PBE+D3(BJ) predicts that ordered AlSb0.5As0.5 [P4mm, no. 99] has a unit cell volume of 92.71 Å³, a number of atoms in the cell of 4 and a volume per atom of 23.18 Å³.
PET-OMat-S (machine-learned potential) predicts that the calcium yttrium nickel arsenide CaYNi2As2 [P-3m1, no. 164] has a volume of the unit cell of 113.9 Å³ and a number of atoms in the cell of 6.
r²SCAN gives InGa3Al4N8 [P3m1] a unit cell volume (16 atoms) of 182.4 Å³.
PET-MAD-S 1.6 (machine-learned potential) gives the sodium lithium chloride NaLiCl2 [P4/mmm, no. 123] a unit-cell volume of 78.52 Å³ and a number of formula units Z of 1.
PBE gives the manganese tin carbide Mn3SnC [P-4m2, no. 115] a cell volume V of 60.71 Å³ and a number of formula units Z of 1.
r²SCAN gives Zr2MgYSrN5 [P3m1, no. 156] a conventional cell volume of 139.1 Å³ and a number of atoms in the cell of 10.
r²SCAN gives the Sc-W-Os compound ScWOs [Imma, no. 74] a unit cell volume of 208.9 Å³ and a number of formula units Z of 4.
r²SCAN+rVV10 gives La2BrF7 [Cm, no. 8] a unit cell volume of 306.8 Å³ and a number of formula units Z of 2.
r²SCAN predicts that SnSi2Ge6C [Cm, no. 8] has a unit cell volume of 415.7 Å³, a number of atoms in the cell of 20 and a volume per atom of 20.79 Å³.
mBEEF gives SnCa6Se2S6 [Fm-3m, no. 225] a unit cell volume of 1553 Å³ and a number of formula units Z of 4.
r²SCAN gives ordered Ga0.2Al0.8N [R3m, no. 160] a unit cell volume (hexagonal axes) of 318.6 Å³ and a number of atoms in the cell of 30.
PBE predicts that the Zr-Nb-Mn-Al compound ZrNb2Mn8Al [P3m1, no. 156] has a volume of the unit cell of 157.8 Å³ and a number of formula units Z of 1.
r²SCAN gives the gallium aluminum oxide GaAlO3 [I4/mcm, no. 140] a unit-cell volume (Z = 4) of 187.2 Å³.
PET-MAD-S 1.6 (machine-learned potential) predicts that Al2In3Ga3N8 [P3m1] has a conventional cell volume of 202.5 Å³ and a number of formula units Z of 1.
vdW-DF2 predicts that the Cr-Rh compound CrRh2 [P63/mmc, no. 194] has a cell volume of 86.88 Å³ and a number of formula units Z of 2.
rev-vdW-DF2 gives Bi2S2Te [C2/m] a conventional cell volume (10 atoms) of 293.3 Å³ and a volume per atom of 29.33 Å³.
N12 gives the calcium copper silver silicide CaCuAgSi2 [I-4m2, no. 119] a unit-cell volume (Z = 2) of 168.4 Å³.
LDA predicts that AlGa3P3As [Pm] has a conventional cell volume of 162.3 Å³ and a number of atoms in the cell of 8.
r²SCAN+rVV10 predicts that the cesium gallium telluride CsGa3Te4 [Pbam, no. 55] has a unit cell volume of 1103 Å³ and a number of atoms in the cell of 32.
r²SCAN gives the sodium silver gallium oxide NaAgGa2O4 [I-4, no. 82] a unit cell volume of 212.0 Å³ and a number of atoms in the cell of 16.
PBE gives CaCN2 [R-3m, no. 166] a volume of the unit cell (hexagonal axes) of 178.6 Å³, a number of atoms in the cell of 12 and a volume per atom of 14.89 Å³.
rev-vdW-DF2 gives PtTa2S6 [C2/m] a unit-cell volume of 347.5 Å³, a number of atoms in the cell of 18 and a volume per atom of 19.31 Å³.
r²SCAN predicts that the vanadium rhodium zinc boride VRh18Zn10B8 [P4/mbm, no. 127] has a volume of the unit cell (Z = 2) of 896.9 Å³.
HISS gives SbAsO4 [I41md] a volume of the conventional unit cell of 293.8 Å³ and a number of atoms in the cell of 24.